{"compound": "Rh2O3", "space_group": "Pbcn", "system": "holes", "method": "r2SCAN + spin-orbit coupling", "remark": "The undoped crystal's own electrons and holes change the coefficient by 10 μV/K or more up to 10¹⁸ per cm³ at 600 K and up to 10¹⁹ at 900 K, and the second set's often at heavier doping and lower temperature too. Those values, of which some even have their sign reversed, hang on the gap, and on giving electrons and holes the same relaxation time. r2SCAN usually makes a gap too narrow. HSE06 gives these bands a gap of 2.53 eV", "largest ratio of power factor to scattering time at 300 K [×10¹⁰ W/(m K² s)]": 18, "largest ratio of power factor to scattering time at 600 K [×10¹⁰ W/(m K² s)]": 29, "largest ratio of power factor to scattering time at 900 K [×10¹⁰ W/(m K² s)]": 32}
{"compound": "Ge₄TeSe₃", "space_group": "Pmn2₁", "system": "valence-band holes", "method": "HSE06 + spin-orbit coupling", "largest ratio of power factor to scattering time at 300 K [×10¹⁰ W/(m K² s)]": 21, "largest ratio of power factor to scattering time at 600 K [×10¹⁰ W/(m K² s)]": 63, "largest ratio of power factor to scattering time at 900 K [×10¹⁰ W/(m K² s)]": 96}
{"compound": "ZrTeO5", "space_group": "C2/c", "system": "holes", "method": "r2SCAN + spin-orbit coupling", "largest ratio of power factor to scattering time at 300 K [×10¹⁰ W/(m K² s)]": 6.6, "largest ratio of power factor to scattering time at 600 K [×10¹⁰ W/(m K² s)]": 17, "largest ratio of power factor to scattering time at 900 K [×10¹⁰ W/(m K² s)]": 27}
{"compound": "potassium platinum arsenide (K₂PtAs₂)", "space_group": "Cmcm", "system": "electron transport", "method": "r2SCAN + spin-orbit coupling", "remark": "The undoped crystal's own electrons and holes change the coefficient by 10 μV/K or more up to 10¹⁸ per cm³ at 300 K, up to 10²⁰ at 600 K and up to 10²⁰ at 900 K, and the second set's often at heavier doping and lower temperature too. Those values, of which some even have their sign reversed, hang on the gap, and on giving electrons and holes the same relaxation time. r2SCAN usually makes a gap too narrow. HSE06 gives these bands a gap of 0.86 eV", "largest ratio of power factor to scattering time at 300 K [×10¹⁰ W/(m K² s)]": 36, "largest ratio of power factor to scattering time at 600 K [×10¹⁰ W/(m K² s)]": 66, "largest ratio of power factor to scattering time at 900 K [×10¹⁰ W/(m K² s)]": 80}
{"compound": "LaTeF", "space_group": "P6₃/mmc", "system": "valence-band holes", "method": "r2SCAN + spin-orbit coupling", "remark": "The undoped crystal's own electrons and holes change the coefficient by 10 μV/K or more up to 10¹⁸ per cm³ at 900 K, and the second set's often at heavier doping and lower temperature too. Those values hang on the gap, and on giving electrons and holes the same relaxation time. r2SCAN usually makes a gap too narrow. HSE06 gives these bands a gap of 1.36 eV", "maximum power factor per unit relaxation time (PF/τ) for Seebeck magnitudes ≥ 100 μV/K at 300 K [×10¹⁰ W/(m K² s)]": 2.6, "maximum power factor per unit relaxation time (PF/τ) for Seebeck magnitudes ≥ 100 μV/K at 600 K [×10¹⁰ W/(m K² s)]": 12}
{"compound": "barium strontium tin oxide (Ba₃SrSn₂O₆)", "space_group": "P3̄m1", "system": "valence-band holes", "method": "HSE06 + spin-orbit coupling", "largest ratio of power factor to scattering time at 300 K [×10¹⁰ W/(m K² s)]": 3.8, "largest ratio of power factor to scattering time at 600 K [×10¹⁰ W/(m K² s)]": 9.6, "largest ratio of power factor to scattering time at 900 K [×10¹⁰ W/(m K² s)]": 15}
{"compound": "Cd3ZnO4", "space_group": "Pmn21", "system": "holes", "method": "r2SCAN + spin-orbit coupling", "remark": "The undoped crystal's own electrons and holes change the coefficient by 10 μV/K or more up to 10¹⁸ per cm³ at 300 K, up to 10¹⁹ at 600 K and up to 10²⁰ at 900 K, and the second set's often at heavier doping and lower temperature too. Those values, of which some even have their sign reversed, hang on the gap, and on giving electrons and holes the same relaxation time. r2SCAN usually makes a gap too narrow. HSE06 gives these bands a gap of 1.29 eV", "largest ratio of power factor to scattering time at 300 K [×10¹⁰ W/(m K² s)]": 11, "largest ratio of power factor to scattering time at 600 K [×10¹⁰ W/(m K² s)]": 32, "largest ratio of power factor to scattering time at 900 K [×10¹⁰ W/(m K² s)]": 48}
{"compound": "Bi2SeS2", "space_group": "R-3m", "system": "electrons", "method": "HSE06 + spin-orbit coupling", "largest ratio of power factor to scattering time at 300 K [×10¹⁰ W/(m K² s)]": 2.9, "largest ratio of power factor to scattering time at 600 K [×10¹⁰ W/(m K² s)]": 8.0, "largest ratio of power factor to scattering time at 900 K [×10¹⁰ W/(m K² s)]": 13}
{"compound": "BaAsS₃", "space_group": "P2₁/c", "system": "valence-band holes", "method": "r2SCAN + spin-orbit coupling", "largest ratio of power factor to scattering time at 300 K [×10¹⁰ W/(m K² s)]": 15, "largest ratio of power factor to scattering time at 600 K [×10¹⁰ W/(m K² s)]": 18, "largest ratio of power factor to scattering time at 900 K [×10¹⁰ W/(m K² s)]": 18}
{"compound": "Sn3O4", "space_group": "Pbam", "system": "electrons", "method": "r2SCAN + spin-orbit coupling", "largest ratio of power factor to scattering time at 300 K [×10¹⁰ W/(m K² s)]": 25, "largest ratio of power factor to scattering time at 600 K [×10¹⁰ W/(m K² s)]": 53, "largest ratio of power factor to scattering time at 900 K [×10¹⁰ W/(m K² s)]": 77}
{"compound": "SmOCl", "space_group": "P4/nmm", "system": "electron transport", "method": "r2SCAN + spin-orbit coupling", "largest ratio of power factor to scattering time at 300 K [×10¹⁰ W/(m K² s)]": 12, "largest ratio of power factor to scattering time at 600 K [×10¹⁰ W/(m K² s)]": 30, "largest ratio of power factor to scattering time at 900 K [×10¹⁰ W/(m K² s)]": 51}
{"compound": "IrSbSe₄", "space_group": "C2/m", "system": "valence-band holes", "method": "r2SCAN + spin-orbit coupling", "remark": "The undoped crystal's own electrons and holes change the coefficient by 10 μV/K or more up to 10¹⁸ per cm³ at 600 K and up to 10¹⁹ at 900 K, and the second set's often at heavier doping and lower temperature too. Those values hang on the gap, and on giving electrons and holes the same relaxation time. r2SCAN usually makes a gap too narrow. HSE06 gives these bands a gap of 0.95 eV", "maximum power factor per unit relaxation time (PF/τ) for Seebeck magnitudes ≥ 100 μV/K at 300 K [×10¹⁰ W/(m K² s)]": 7.2}
{"compound": "monoclinic double perovskite NbInSr₂O₆", "system": "electron transport", "method": "r2SCAN + spin-orbit coupling", "largest ratio of power factor to scattering time at 300 K [×10¹⁰ W/(m K² s)]": 10, "largest ratio of power factor to scattering time at 600 K [×10¹⁰ W/(m K² s)]": 17, "largest ratio of power factor to scattering time at 900 K [×10¹⁰ W/(m K² s)]": 18}
{"compound": "AgAsSe₃F₆", "space_group": "C2/m", "system": "valence-band holes", "method": "r2SCAN + spin-orbit coupling", "largest ratio of power factor to scattering time at 300 K [×10¹⁰ W/(m K² s)]": 6.1, "largest ratio of power factor to scattering time at 600 K [×10¹⁰ W/(m K² s)]": 12, "largest ratio of power factor to scattering time at 900 K [×10¹⁰ W/(m K² s)]": 19}
{"compound": "C₁₈H₁₅AgN₄O₄", "space_group": "P1̄", "system": "valence-band holes", "method": "r2SCAN + spin-orbit coupling", "remark": "The holes are so heavy that they may hop rather than move in bands, which the calculation assumes", "largest ratio of power factor to scattering time at 300 K [×10¹⁰ W/(m K² s)]": 2.6, "largest ratio of power factor to scattering time at 600 K [×10¹⁰ W/(m K² s)]": 1.6, "largest ratio of power factor to scattering time at 900 K [×10¹⁰ W/(m K² s)]": 1.1}
{"compound": "lead zirconium oxide (PbZr₃O₈)", "space_group": "I4̄2m", "system": "electron transport", "method": "r2SCAN + spin-orbit coupling", "largest ratio of power factor to scattering time at 300 K [×10¹⁰ W/(m K² s)]": 3.7, "largest ratio of power factor to scattering time at 600 K [×10¹⁰ W/(m K² s)]": 10, "largest ratio of power factor to scattering time at 900 K [×10¹⁰ W/(m K² s)]": 19}
{"compound": "half-Heusler IrTiAs", "system": "valence-band holes", "method": "r2SCAN + spin-orbit coupling", "remark": "The undoped crystal's own electrons and holes change the coefficient by 10 μV/K or more up to 10¹⁸ per cm³ at 900 K, and the second set's often at heavier doping and lower temperature too. Those values hang on the gap, and on giving electrons and holes the same relaxation time. r2SCAN usually makes a gap too narrow. HSE06 gives these bands a gap of 1.42 eV", "maximum power factor per unit relaxation time (PF/τ) for Seebeck magnitudes ≥ 100 μV/K at 300 K [×10¹⁰ W/(m K² s)]": 7.9}
{"compound": "SnCdSbAs", "space_group": "Cc", "system": "electron transport", "method": "r2SCAN + spin-orbit coupling", "remark": "The undoped crystal's own electrons and holes change the coefficient by 10 μV/K or more up to 10¹⁸ per cm³ at 300 K, up to 10¹⁸ at 600 K and up to 10¹⁹ at 900 K, and the second set's often at heavier doping and lower temperature too. Those values hang on the gap, and on giving electrons and holes the same relaxation time. r2SCAN usually makes a gap too narrow. HSE06 gives these bands a gap of 0.09 eV", "largest ratio of power factor to scattering time at 300 K [×10¹⁰ W/(m K² s)]": 0.95, "largest ratio of power factor to scattering time at 600 K [×10¹⁰ W/(m K² s)]": 8.4, "largest ratio of power factor to scattering time at 900 K [×10¹⁰ W/(m K² s)]": 27}
{"compound": "2H-MoSe2", "space_group": "P63/mmc", "system": "electrons", "method": "r2SCAN + spin-orbit coupling", "remark": "The undoped crystal's own electrons and holes change the coefficient by 10 μV/K or more up to 10¹⁸ per cm³ at 900 K, and the second set's often at heavier doping and lower temperature too. Those values hang on the gap, and on giving electrons and holes the same relaxation time. r2SCAN usually makes a gap too narrow. HSE06 gives these bands a gap of 1.46 eV", "largest ratio of power factor to scattering time at 300 K [×10¹⁰ W/(m K² s)]": 34, "largest ratio of power factor to scattering time at 600 K [×10¹⁰ W/(m K² s)]": 75, "largest ratio of power factor to scattering time at 900 K [×10¹⁰ W/(m K² s)]": 96}
{"compound": "lithium aluminum sulfide (Li₅AlS₄)", "space_group": "P2₁/m", "system": "electron transport", "method": "r2SCAN + spin-orbit coupling", "largest ratio of power factor to scattering time at 300 K [×10¹⁰ W/(m K² s)]": 7.6, "largest ratio of power factor to scattering time at 600 K [×10¹⁰ W/(m K² s)]": 22, "largest ratio of power factor to scattering time at 900 K [×10¹⁰ W/(m K² s)]": 38}
{"compound": "magnesium zinc telluride (MgZnTe₂)", "space_group": "P3m1", "system": "electron transport", "method": "HSE06 + spin-orbit coupling", "maximum power factor per unit relaxation time (PF/τ) for Seebeck magnitudes ≥ 100 μV/K at 600 K [×10¹⁰ W/(m K² s)]": 4.4, "maximum power factor per unit relaxation time (PF/τ) for Seebeck magnitudes ≥ 100 μV/K at 900 K [×10¹⁰ W/(m K² s)]": 10}
{"compound": "K2Pt(CN)6", "space_group": "P-31m", "system": "holes", "method": "r2SCAN + spin-orbit coupling", "remark": "The holes are so heavy that they may hop rather than move in bands, which the calculation assumes", "largest ratio of power factor to scattering time at 300 K [×10¹⁰ W/(m K² s)]": 2.0, "largest ratio of power factor to scattering time at 600 K [×10¹⁰ W/(m K² s)]": 1.2, "largest ratio of power factor to scattering time at 900 K [×10¹⁰ W/(m K² s)]": 1.1}
{"compound": "strontium yttrium tantalum oxide (Sr₂YTaO₆)", "space_group": "I4/m", "system": "electron transport", "method": "r2SCAN + spin-orbit coupling", "largest ratio of power factor to scattering time at 300 K [×10¹⁰ W/(m K² s)]": 19, "largest ratio of power factor to scattering time at 600 K [×10¹⁰ W/(m K² s)]": 45, "largest ratio of power factor to scattering time at 900 K [×10¹⁰ W/(m K² s)]": 69}
{"compound": "bismuth magnesium gallium oxide (BiMg₂GaO₆)", "space_group": "R3", "system": "valence-band holes", "method": "HSE06 + spin-orbit coupling", "largest ratio of power factor to scattering time at 300 K [×10¹⁰ W/(m K² s)]": 23, "largest ratio of power factor to scattering time at 600 K [×10¹⁰ W/(m K² s)]": 38, "largest ratio of power factor to scattering time at 900 K [×10¹⁰ W/(m K² s)]": 40}
{"compound": "barium silver indium fluoride (BaAgInF₆)", "space_group": "P312", "system": "valence-band holes", "method": "r2SCAN + spin-orbit coupling", "remark": "The holes are so heavy that they may hop rather than move in bands, which the calculation assumes", "largest ratio of power factor to scattering time at 300 K [×10¹⁰ W/(m K² s)]": 1.6, "largest ratio of power factor to scattering time at 600 K [×10¹⁰ W/(m K² s)]": 1.1, "largest ratio of power factor to scattering time at 900 K [×10¹⁰ W/(m K² s)]": 0.80}
{"compound": "Be₄Te₃Se", "space_group": "P4̄m2", "system": "electron transport", "method": "HSE06 + spin-orbit coupling", "maximum power factor per unit relaxation time (PF/τ) for Seebeck magnitudes ≥ 100 μV/K at 300 K [×10¹⁰ W/(m K² s)]": 6.0, "maximum power factor per unit relaxation time (PF/τ) for Seebeck magnitudes ≥ 100 μV/K at 900 K [×10¹⁰ W/(m K² s)]": 42}
{"compound": "Y₄Te₃Se₂S₂", "space_group": "C2/m", "system": "valence-band holes", "method": "HSE06 + spin-orbit coupling", "largest ratio of power factor to scattering time at 300 K [×10¹⁰ W/(m K² s)]": 17, "largest ratio of power factor to scattering time at 600 K [×10¹⁰ W/(m K² s)]": 24, "largest ratio of power factor to scattering time at 900 K [×10¹⁰ W/(m K² s)]": 24}
{"compound": "SnSrSeS", "space_group": "Pmm2", "system": "electron transport", "method": "r2SCAN + spin-orbit coupling", "remark": "The undoped crystal's own electrons and holes change the coefficient by 10 μV/K or more up to 10¹⁸ per cm³ at 600 K and up to 10¹⁹ at 900 K, and the second set's often at heavier doping and lower temperature too. Those values, of which some even have their sign reversed, hang on the gap, and on giving electrons and holes the same relaxation time. r2SCAN usually makes a gap too narrow. HSE06 gives these bands a gap of 0.47 eV", "maximum power factor per unit relaxation time (PF/τ) for Seebeck magnitudes ≥ 100 μV/K at 300 K [×10¹⁰ W/(m K² s)]": 2.1, "maximum power factor per unit relaxation time (PF/τ) for Seebeck magnitudes ≥ 100 μV/K at 600 K [×10¹⁰ W/(m K² s)]": 7.8, "maximum power factor per unit relaxation time (PF/τ) for Seebeck magnitudes ≥ 100 μV/K at 900 K [×10¹⁰ W/(m K² s)]": 26}
{"compound": "Cd₂As₃I", "space_group": "C2/c", "system": "electron transport", "method": "HSE06 + spin-orbit coupling", "largest ratio of power factor to scattering time at 300 K [×10¹⁰ W/(m K² s)]": 5.3, "largest ratio of power factor to scattering time at 600 K [×10¹⁰ W/(m K² s)]": 18, "largest ratio of power factor to scattering time at 900 K [×10¹⁰ W/(m K² s)]": 34}
{"compound": "GaBaAsO", "space_group": "P6₃mc", "system": "valence-band holes", "method": "r2SCAN + spin-orbit coupling", "largest ratio of power factor to scattering time at 300 K [×10¹⁰ W/(m K² s)]": 6.9, "largest ratio of power factor to scattering time at 600 K [×10¹⁰ W/(m K² s)]": 22, "largest ratio of power factor to scattering time at 900 K [×10¹⁰ W/(m K² s)]": 36}
{"compound": "Ag2AlBO4", "space_group": "I-4", "system": "holes", "method": "HSE06 + spin-orbit coupling", "remark": "The holes are so heavy that they may hop rather than move in bands, which the calculation assumes", "largest ratio of power factor to scattering time at 300 K [×10¹⁰ W/(m K² s)]": 28, "largest ratio of power factor to scattering time at 600 K [×10¹⁰ W/(m K² s)]": 30, "largest ratio of power factor to scattering time at 900 K [×10¹⁰ W/(m K² s)]": 30}
{"compound": "lanthanum scandium sulfide (LaScS₃)", "space_group": "Pnma", "system": "electron transport", "method": "r2SCAN + spin-orbit coupling", "largest ratio of power factor to scattering time at 300 K [×10¹⁰ W/(m K² s)]": 17, "largest ratio of power factor to scattering time at 600 K [×10¹⁰ W/(m K² s)]": 36, "largest ratio of power factor to scattering time at 900 K [×10¹⁰ W/(m K² s)]": 44}